Calculated properties

Within PBEsol, with the gap widened to HSE06's, AgPN2 [I-42d] is found to have an electronic permittivity with the gap widened to HSE06's of 5.3 and a static permittivity with the gap widened to HSE06's of 11.5.